Computed values

[r2SCAN] Zn₅Cu₅Ni₂ (C2/m, #12): closest Ni–Zn contact distance = 2.48 angstrom, closest Cu–Zn contact distance = 2.51 angstrom, closest Ni–Cu contact distance = 2.53 angstrom, shortest Cu–Cu bond length = 2.54 angstrom
[r2SCAN] LiH₂As₃O₉ (P2₁/c, #14): closest H–O contact distance = 0.98 angstrom, closest As–O contact distance = 1.63 angstrom, closest Li–O contact distance = 1.97 angstrom
[r2SCAN] GaAu₄Sc₅ (P4/mmm, #123): closest Sc–Au contact distance = 2.90 angstrom, closest Sc–Ga contact distance = 2.91 angstrom
[r2SCAN] GaVIr₂ (I4/mmm, #139): closest Ir–Ga contact distance = 2.65 angstrom, closest Ir–V contact distance = 2.65 angstrom
[r²SCAN+rVV10] Al₃CsS₅ (P2₁/c, #14): closest Al–S contact distance = 2.19 angstrom, closest Cs–S contact distance = 3.58 angstrom
[r²SCAN+rVV10] UMgBa₂S₆ (P2₁/c, #14): closest U–S contact distance = 2.53 angstrom, closest Mg–S contact distance = 2.56 angstrom, closest Ba–S contact distance = 3.17 angstrom
[r²SCAN+rVV10] Ga₂MgTe₄ (I-4, #82): closest Ga–Te contact distance = 2.63 angstrom, closest Mg–Te contact distance = 2.80 angstrom
[r2SCAN] Pa3UN7 (Cmcm): closest U–N contact distance = 2.15 angstrom, closest Pa–N contact distance = 2.25 angstrom